Simulation summary

At the r2SCAN with independent particles and HSE06's gap level, InNa3SiS4 in P2_1 shows an ε_∞ (IPA) of 4.51, a reciprocal dispersive power of 10.6, a polarization anisotropy of the absorption onset of 0.22 eV, a theoretical maximum solar cell efficiency for a film 500 nm thick of 3.4 % and an α(589 nm) of 0.00 per μm.

At the PBEsol level, OsZnO4 in P2/c shows a wavenumber of the lowest-lying optical phonon at the Brillouin zone centre (negative if imaginary) of 115.0 cm^-1.